| crystal | symmetry | theory | result |
|---|---|---|---|
| hexagonal BaPt₂ | P6/mmm, no. 191 | r²SCAN | field gradient Vzz (Ba) -12.7 ×10²¹ V/m²; field gradient's asymmetry (Ba) 0.00; quadrupole coupling size (Ba) 72.8 MHz; highest NQR line (Ba) 36.4 MHz |
| tetragonal Ta₃Fe | P4/mmm, no. 123 | r²SCAN | field gradient Vzz (Fe) -4.02 ×10²¹ V/m²; field gradient's asymmetry (Fe) 0.00 |
| orthorhombic Ba₂Rh₂Ir₃B₄ | Fmmm, no. 69 | r²SCAN | field gradient Vzz (B) 0.85 ×10²¹ V/m²; field gradient's asymmetry (B) 0.76; quadrupole coupling size (B) 0.833 MHz; highest NQR line (B) 0.455 MHz |
| orthorhombic PtAgAu₄ | Cmc2₁, no. 36 | r²SCAN | field gradient Vzz (Ag) -3.30 ×10²¹ V/m²; field gradient's asymmetry (Ag) 0.63 |
| ZnSnO3 | R-3c | r²SCAN | field gradient Vzz (O) -8.56 ×10²¹ V/m²; field gradient's asymmetry (O) 0.55; quadrupole coupling size (O) 5.30 MHz; highest NQR line (O) 1.51 MHz |
| orthorhombic Tb₂GeB₂O₈ | Pbcn, no. 60 | r²SCAN | field gradient Vzz (Ge) -6.09 ×10²¹ V/m²; field gradient's asymmetry (Ge) 0.46; quadrupole coupling size (Ge) 28.8 MHz; highest NQR line (Ge) 4.72 MHz; field gradient Vzz (B) -0.59 ×10²¹ V/m²; field gradient's asymmetry (B) 0.30 |
| ZrTe2 | P63mc | r²SCAN+rVV10 | field gradient Vzz (Zr) -4.29 ×10²¹ V/m²; field gradient's asymmetry (Zr) 0.00; quadrupole coupling size (Zr) 18.3 MHz; highest NQR line (Zr) 5.48 MHz |
| monoclinic CoGe₂F₆ | C2/c, no. 15 | r²SCAN+U | field gradient Vzz (Co) 8.93 ×10²¹ V/m²; field gradient's asymmetry (Co) 0.17; quadrupole coupling size (Co) 90.7 MHz; highest NQR line (Co) 19.4 MHz; field gradient Vzz (Ge) -18.7 ×10²¹ V/m²; field gradient's asymmetry (Ge) 0.64 |
| rhombohedral Sc₈P₃Te₄S | R3̄m, no. 166 | r²SCAN | field gradient Vzz (P) -0.16 ×10²¹ V/m²; field gradient's asymmetry (P) 0.51; field gradient Vzz (S) -0.69 ×10²¹ V/m²; field gradient's asymmetry (S) 0.00; quadrupole coupling size (S) 1.16 MHz; highest NQR line (S) 0.578 MHz |
| Sc8As3P3S | R-3m | r²SCAN | field gradient Vzz (As) 1.75 ×10²¹ V/m²; field gradient's asymmetry (As) 0.97; quadrupole coupling size (As) 13.2 MHz; highest NQR line (As) 7.56 MHz; field gradient Vzz (P) -0.64 ×10²¹ V/m²; field gradient's asymmetry (P) 0.87 |
| orthorhombic La₃P₂S | Immm, no. 71 | r²SCAN+rVV10 | field gradient Vzz (P) -0.28 ×10²¹ V/m²; field gradient's asymmetry (P) 0.95; field gradient Vzz (S) 0.50 ×10²¹ V/m²; field gradient's asymmetry (S) 0.45; quadrupole coupling size (S) 0.841 MHz; highest NQR line (S) 0.435 MHz |
| hexagonal Zr₂CoAl₃ | P6₃/mmc, no. 194 | r²SCAN | field gradient Vzz (Zr) 2.87 ×10²¹ V/m²; field gradient's asymmetry (Zr) 0.00; quadrupole coupling size (Zr) 12.2 MHz; highest NQR line (Zr) 3.67 MHz; field gradient Vzz (Co) 2.97 ×10²¹ V/m²; field gradient's asymmetry (Co) 0.00 |
| tetragonal Y₃ZrZn₄ | P4/mmm, no. 123 | r²SCAN | field gradient Vzz (Zr) 4.70 ×10²¹ V/m²; field gradient's asymmetry (Zr) 0.00; quadrupole coupling size (Zr) 20.0 MHz; highest NQR line (Zr) 6.00 MHz |
| LaY2Bi3 | P-3m1 | r²SCAN+rVV10 | field gradient Vzz (La) 0.41 ×10²¹ V/m²; field gradient's asymmetry (La) 0.00; quadrupole coupling size (La) 2.06 MHz; highest NQR line (La) 0.442 MHz; field gradient Vzz (Y) -0.04 ×10²¹ V/m²; field gradient's asymmetry (Y) 0.00 |
| BaY5Zn6 | Cmmm | r²SCAN | field gradient Vzz (Ba) -0.67 ×10²¹ V/m²; field gradient's asymmetry (Ba) 0.03; quadrupole coupling size (Ba) 3.84 MHz; highest NQR line (Ba) 1.92 MHz |
| monoclinic La₂MgZrO₆ | P2₁/c, no. 14 | r²SCAN | field gradient Vzz (La) -12.7 ×10²¹ V/m²; field gradient's asymmetry (La) 0.14; quadrupole coupling size (La) 63.0 MHz; highest NQR line (La) 13.5 MHz; field gradient Vzz (Mg) 0.177 ×10²¹ V/m²; field gradient's asymmetry (Mg) 0.93 |